Formula & Method & Remark & Result \\
\hline
crystalline IrNb/amorphous ZrO$_2$ gate stack, with 7 interfacial O atoms per nm² & r²SCAN with HSE06 band edges & a learned potential made the glass; doubtful & φ$_{Bp}$ 3.343 eV \\
Rh3Ir on amorphous ZrO2 & r²SCAN with HSE06 band edges & a learned potential made the glass; doubtful & φ$_{Bp}$ 3.109 eV \\
amorphous Ge$_{0.7}$Ga$_{0.3}$O$_{1.85}$/4H-SiC stack & r²SCAN with hybrid band edges & a learned potential made the glass & ΔE$_v$ (hole barrier) 3.276 eV \\
Mo/amorphous HfSiO$_4$ gate stack & r²SCAN with HSE06 band edges & a learned potential made the glass; doubtful & φ$_{Bp}$ 4.746 eV \\
Fm-3m Ni(100) on Cmc21 Bi2SiO5(100) & r²SCAN+rVV10 with HSE06 band edges & this method failed a lab check: a barrier's change between two metals on one substrate & φ$_{Bp}$ 2.40 eV \\
amorphous Al$_{0.8}$Zn$_{0.2}$O$_{1.4}$/4H-SiC stack & r²SCAN with hybrid band edges & a learned potential made the glass & ΔE$_v$ (hole barrier) 3.062 eV \\
crystalline IrNi/amorphous Al$_2$O$_3$ gate stack, with 7 interfacial O atoms per nm² & r²SCAN with HSE06 band edges & a learned potential made the glass; doubtful & φ$_{Bp}$ 2.151 eV \\
amorphous Hf$_2$La$_2$O$_7$/Ge(001) stack & r²SCAN with dielectric-dependent hybrid r²SCAN band edges & a learned potential made the glass; this method failed its lab check & ΔE$_v$ (hole barrier) 2.63 eV; barrier from the valence band of Ge to the conduction band of Hf$_2$La$_2$O$_7$ 3.35 eV \\
monolayer PbI2 on Mg(0001) & r²SCAN+rVV10 with HSE06 band edges & this method failed a lab check: a barrier's change between two contacts, against spectra & φ$_{Bp}$ 2.864 eV \\
crystalline Ir3Tc on amorphous ZrO2 with 7 O/nm² between them & r²SCAN with HSE06 band edges & a learned potential made the glass; doubtful & φ$_{Bp}$ 2.388 eV \\
amorphous Ba$_{0.7}$Nb$_{0.3}$O$_{1.45}$/GaN stack & r²SCAN with hybrid band edges & a learned potential made the glass & ΔE$_v$ (hole barrier) 0.288 eV \\
largely disordered Zr3V on amorphous HfO2 with 4.5 O/nm² between them & r²SCAN with HSE06 band edges & a learned potential made the glass; doubtful & φ$_{Bp}$ 4.50 eV \\
largely disordered LuW/amorphous ZrO$_2$ gate stack, with 4.5 interfacial O atoms per nm² & r²SCAN with HSE06 band edges & a learned potential made the glass; doubtful & φ$_{Bp}$ 4.384 eV \\
La3Pt on amorphous SiO2 & r²SCAN with HSE06 band edges & a learned potential made the glass; doubtful & φ$_{Bp}$ 6.207 eV \\
crystalline TiZrN$_2$/amorphous Al$_2$O$_3$ gate stack, with 2 interfacial O atoms per nm² & r²SCAN with HSE06 band edges & a learned potential made the glass; doubtful & φ$_{Bp}$ 4.194 eV \\
crystalline TaTiN$_2$/amorphous ZrO$_2$ gate stack, with 2 interfacial O atoms per nm² & r²SCAN with HSE06 band edges & a learned potential made the glass; doubtful & φ$_{Bp}$ 3.988 eV \\